## Ge in place of Ga or In at the interface of In0.5Ga0.5P on GaAs(001), 1.56×10¹⁴ per cm²
HSE06 results
impurity segregation energy (interface minus bulk GaAs): -0.04 eV
impurity segregation energy (interface minus bulk In$_{0.5}$Ga$_{0.5}$P): -0.10 eV
impurity energy difference (In$_{0.5}$Ga$_{0.5}$P bulk minus GaAs bulk): 0.06 eV

## substitutional Ge on the Ga or In site at the In$_{0.25}$Ga$_{0.75}$As/GaAs(001) heterointerface, impurity sheet density 1.56×10¹⁴ cm⁻²
r²SCAN results
impurity segregation energy (interface minus bulk GaAs): -0.04 eV
impurity segregation energy (interface minus bulk In$_{0.25}$Ga$_{0.75}$As): 0.04 eV
impurity energy difference (In$_{0.25}$Ga$_{0.75}$As bulk minus GaAs bulk): -0.07 eV

## NiSi$_{2}$(001)/Si(001) interface with Sc substituted for Ni, impurity sheet density 0.84×10¹⁴ cm⁻²
r²SCAN results
remark: another sort of site lies lower; an idealized interface; this method failed its lab check
impurity segregation energy (interface minus bulk NiSi$_{2}$): -2.39 eV

## Si$_{0.75}$Ge$_{0.25}$/Si(001) interface containing H interstitials, impurity sheet density 0.84×10¹⁴ cm⁻²
r²SCAN results
remark: the alloy is an ordered stand-in
interface segregation energy E$_{seg}$ with respect to bulk Si: -0.02 eV
impurity segregation energy (interface minus bulk Si$_{0.75}$Ge$_{0.25}$): -0.02 eV